PBEsol predicts that BaAgIn6 (P4/mmm) has a unit-cell volume (8 atoms) of 215.1 Å³.

SevenNet-l3i5+D3(BJ) (machine-learned potential) gives HfSSe (C2/m) a unit-cell volume (Z = 4) of 277.1 Å³.

vdW-DF2 gives Sr2RhZn (Amm2) a unit-cell volume of 239.7 Å³ and a number of formula units Z of 2.

r2SCAN gives MgIr4Ga3 (R-3m) a unit-cell volume (hexagonal axes, 24 atoms) of 333.8 Å³.